First-principles data

monoclinic NpCuO4 [#14]
functional: r²SCAN+U
sizes of spin moments (with spin-orbit coupling, Cu): 0.68 μB
sizes of spin moments (with spin-orbit coupling, Np): 0.89 μB

monoclinic PaTe2Br2 [#12]
functional: r²SCAN+rVV10
sizes of spin moments (with spin-orbit coupling, Pa): 0.58 μB

tetragonal CuCm2O4 [#139]
functional: DFT-r2SCAN
sizes of spin moments (with spin-orbit coupling, Cu): 0.37 μB
sizes of spin moments (with spin-orbit coupling, Cm): 6.12 μB

Cs3AgHg2F9 [P-3m1]
functional: DFT-r2SCAN
sizes of spin moments (with spin-orbit coupling, Ag): 0.46 μB

CaCrNpO6 [C2/c]
functional: DFT-r2SCAN
sizes of spin moments (with spin-orbit coupling, Cr): 1.56 μB
sizes of spin moments (with spin-orbit coupling, Np): 1.00 μB
net spin moment (with spin-orbit coupling): 2.93 μB per formula unit

cubic PuNp3O8 [#221]
functional: DFT-r2SCAN
sizes of spin moments (with spin-orbit coupling, Np): 2.48 μB
sizes of spin moments (with spin-orbit coupling, Pu): 3.58 μB
net spin moment (with spin-orbit coupling): 6.71 μB per formula unit

monoclinic AgPt8Fe2 [#12]
functional: DFT-r2SCAN
sizes of spin moments (with spin-orbit coupling, Fe): 3.45 μB
net spin moment (with spin-orbit coupling): 8.88 μB per formula unit

trigonal UKRbBr6 [#163]
functional: r²SCAN+U
sizes of spin moments (with spin-orbit coupling, U): 1.85 μB
net spin moment (with spin-orbit coupling): 1.90 μB per formula unit

monoclinic Pu2Cl3F2 [#12]
functional: DFT-r2SCAN
sizes of spin moments (with spin-orbit coupling, Pu): 4.63 μB
net spin moment (with spin-orbit coupling): 10.72 μB per formula unit

FeRh2Pt [I-4m2]
functional: DFT-r2SCAN
sizes of spin moments (with spin-orbit coupling, Fe): 3.38 μB
sizes of spin moments (with spin-orbit coupling, Rh): 0.40 μB
sizes of spin moments (with spin-orbit coupling, Pt): 0.23 μB
net spin moment (with spin-orbit coupling): 4.24 μB per formula unit

orthorhombic UBC [#63]
functional: DFT-r2SCAN
sizes of spin moments (with spin-orbit coupling, U): 0.80 μB

monoclinic NpSr2K3O6 [#12]
functional: DFT-r2SCAN
sizes of spin moments (with spin-orbit coupling, Np): 1.71 μB
net spin moment (with spin-orbit coupling): 1.88 μB per formula unit